Formula, Space group, Method, Result
Ba₄NiRh₂Zn, P-6m2, r2SCAN+rVV10, nearest-neighbour Ni–Rh distance 2.51 Å; nearest-neighbour Rh–Zn distance 2.51 Å; nearest-neighbour Ba–Rh distance 3.21 Å
Bi₃Sb₂, Cm, r2SCAN+rVV10, cell volume per atom 33.7 Å³ per atom